First-principles data

Q: What does PBEsol give for hexagonal HfTaNb4N6 (space group P-6m2)?
A: The unit cell volume (12 atoms) is 127.0 Å³ and the volume per atom is 10.58 Å³.

Task: estimate the HSE06 result for monoclinic La3P2Se (space group C2/m).
Answer: cell volume V 332.4 Å³, number of atoms in the cell 12 and volume per atom 27.70 Å³

Task: estimate the MACE-MPA-0 (machine-learned potential) result for tetragonal Ru2Co3Au3 (space group P4mm).
Answer: unit cell volume (Z = 1) 116.4 Å³

Task: estimate the MACE-MPA-0 (machine-learned potential) result for rhombohedral GeSi6C7 (space group R3m).
Answer: volume of the unit cell (hexagonal axes, Z = 3) 453.8 Å³

Q: What does PBEsol give for monoclinic Co3Al4 (space group C2/m)?
A: The cell volume is 192.6 Å³ and the number of formula units Z is 2.

Task: estimate the MACE-MPA-0 (machine-learned potential) result for tetragonal FeAu2Ni (space group P4/mmm) (remark: not the ground state).
Answer: unit cell volume 59.78 Å³ and number of atoms in the cell 4

Q: What does PET-OMat-S (machine-learned potential) give for B2 MgAu (space group Pm-3m)?
A: The conventional cell volume (Z = 1) is 36.09 Å³.

Task: estimate the r2SCAN result for monoclinic Zr2Sn3O10 (space group C2/m).
Answer: unit cell volume (Z = 2) 370.5 Å³

Task: estimate the HSE06 result for tetragonal WMoRu2 (space group P4/mmm).
Answer: cell volume V (4 atoms) 57.70 Å³

Q: What does r2SCAN give for monoclinic Mg2Ni2Ga3Al (space group Cm)?
A: The unit cell volume is 244.6 Å³ and the number of atoms in the cell is 16.

Task: estimate the r2SCAN+rVV10 result for rhombohedral Ca5Cd2O7 (space group R-3m).
Answer: unit-cell volume (hexagonal axes) 562.0 Å³, number of atoms in the cell 42 and volume per atom 13.38 Å³

Task: estimate the HSE06 result for bcc Sn (space group Im-3m).
Answer: volume of the conventional unit cell 53.48 Å³ and number of atoms in the cell 2